First-principles data

crystal & case & theory & remark & result \\
\hline
amorphous WO$_{3}$ & $\mathrm{Cl_{i}}$ center, mean over sites, Fermi level at the valence band's top, against Cl2 molecules & DFT (r2SCAN) & the same calculation in HSE06 failed its lab check; a learned potential made the glass & defect formation energy E$_{f}$ in the +1 charge state -1.02 eV; defect formation energy E$_{f}$ in the 0 charge state 0.69 eV; defect formation energy E$_{f}$ in the -1 charge state 1.31 eV \\
orthorhombic Si$_{2}$N$_{2}$O & $\mathrm{V_{O}}^{0}$ center, q = 0 & CCSD(T) embedded in RPA+ & this method missed its lab check & E$_{f}$ (μ = 1/2 E(O$_{2}$), free molecule) 6.09 eV \\
amorphous SnO$_{2}$ & $\mathrm{V_{Sn}}$ center, mean over sites, Fermi level at the valence band's top, against grey Sn & DFT (r2SCAN) & the same calculation in HSE06 failed its lab check; a learned potential made the glass & defect formation energy E$_{f}$ in the -2 charge state 9.67 eV; defect formation energy E$_{f}$ in the -3 charge state 11.43 eV; defect formation energy E$_{f}$ in the -4 charge state 12.71 eV \\
amorphous ZrSiO$_{4}$ & $\mathrm{Ti_{Zr}}$ center, mean over sites, Fermi level at the valence band's top, against ω-Ti and ω-Zr & DFT (r2SCAN) & the same calculation in HSE06 failed its lab check; a learned potential made the glass & defect formation energy E$_{f}$ in the +1 charge state 1.20 eV; defect formation energy E$_{f}$ in the 0 charge state 1.26 eV; defect formation energy E$_{f}$ in the -1 charge state 5.10 eV; defect formation energy E$_{f}$ in the -2 charge state 9.56 eV \\
α-quartz SiO$_{2}$ & $\mathrm{V_{O}}^{0}$ center, q = 0 & RPA+ on r2SCAN's orbitals & this method missed its lab check & E$_{f}$ (μ = 1/2 E(O$_{2}$), free molecule) 5.64 eV \\
rock-salt NaI & $\mathrm{V_{I}}^{0}$ center, q = 0, unpaired electrons: 1 & CCSD(T) embedded in RPA+ & In sodium's salts so few virtual orbitals probably leave it 0.1 to 0.3 eV too low; this method missed its lab check & E$_{f}$ (μ = 1/2 E(I2), free molecule) 4.07 eV \\
amorphous ZrO2 & interstitial Ni, mean over sites, Fermi level at the valence band's top, against fcc Ni & DFT (r2SCAN) & the same calculation in HSE06 failed its lab check; a learned potential made the glass & defect formation energy E$_{f}$ in the +3 charge state -3.65 eV; defect formation energy E$_{f}$ in the +2 charge state -3.18 eV; defect formation energy E$_{f}$ in the +1 charge state -1.05 eV; defect formation energy E$_{f}$ in the 0 charge state 1.94 eV \\
SrCl2 & Frenkel pair of Cl, fluorite-type & DFT (r2SCAN) & - & unbound formation energy (fully charged constituents) 2.02 eV \\
amorphous InGaZnO$_{4}$ & $\mathrm{Te_{Ga}}$ center, mean over sites, Fermi level at the valence band's top, against trigonal Te and α-Ga & DFT (r2SCAN) & the same calculation in HSE06 failed its lab check; a learned potential made the glass & defect formation energy E$_{f}$ in the +3 charge state 0.67 eV; defect formation energy E$_{f}$ in the +2 charge state 1.56 eV; defect formation energy E$_{f}$ in the +1 charge state 1.82 eV \\
amorphous La$_{2}$Si$_{2}$O$_{7}$ & $\mathrm{Cu_{Si}}$ center, mean over sites, Fermi level at the valence band's top, against fcc Cu and Si & DFT (r2SCAN) & the same calculation in HSE06 failed its lab check; a learned potential made the glass & defect formation energy E$_{f}$ in the -1 charge state 9.65 eV; defect formation energy E$_{f}$ in the -2 charge state 11.20 eV; defect formation energy E$_{f}$ in the -3 charge state 14.17 eV \\
amorphous Hf$_{2}$Si$_{2}$N$_{2}$O$_{5}$ & $\mathrm{Sn_{Si}}$ center, mean over sites, Fermi level at the valence band's top, against grey Sn and Si & DFT (r2SCAN) & the same calculation in HSE06 failed its lab check in oxides; a learned potential made the glass & defect formation energy E$_{f}$ in the +1 charge state 3.97 eV; defect formation energy E$_{f}$ in the 0 charge state 4.15 eV; defect formation energy E$_{f}$ in the -1 charge state 6.63 eV; defect formation energy E$_{f}$ in the -2 charge state 8.21 eV \\
amorphous HfO2 & Mg on Hf's site, mean over sites, Fermi level at the valence band's top, against hcp Mg and hcp Hf & DFT (r2SCAN) & the same calculation in HSE06 failed its lab check; a learned potential made the glass & defect formation energy E$_{f}$ in the 0 charge state 5.96 eV; defect formation energy E$_{f}$ in the -1 charge state 7.31 eV; defect formation energy E$_{f}$ in the -2 charge state 7.97 eV \\